DFT results

We ran r2SCAN+rVV10 with HSE06 band edges on erbium on the mercury site (ErHg) in HgCd$_2$S$_3$ [Cc] (Δμ at the growth limit of lowest defect ΔH$_f$) and found that its ΔH$_f$ (E$_F$ = E$_{VBM}$ + E$_g$/2) is 0.62 eV.

We ran r2SCAN on RhVO$_4$(001) surface [Cmcm] (outermost layer half a plane of Rh, subsurface O, from the bulk band edges) and found that its surface ionization energy is 5.7 eV.

We ran r2SCAN+U on Sr$_2$Co(SeO$_3$)$_2$Cl$_2$ [P2$_1$/c] and found that its electron effective mass m$_n$* (density of states) is 21 m_e, its effective conduction band density of states (300 K) is 2.5e+21 cm^-3, its gap to the next-higher conduction band in the same spin channel is 0.00 eV, its effective mass (holes) is 9.4 m_e, its m$_{dh}$* is 11 m_e and its effective valence band density of states (300 K) is 8.7e+20 cm^-3.

When MnO(OH) [Pnma] is calculated with r2SCAN+U, the size of the H NMR quadrupolar coupling C$_Q$ is 0.177 MHz and the highest nuclear quadrupole resonance frequency of hydrogen is 0.134 MHz.